At the hybrid DFT (HSE06) level, HfZr7Mo4O16(PO4)8 [P1] shows a unit cell volume of 1074 Å³ and a number of atoms in the cell of 68.
According to r2SCAN+rVV10, C16H14INO [P21] has a unit cell volume of 704.9 Å³ and a number of atoms in the cell of 66.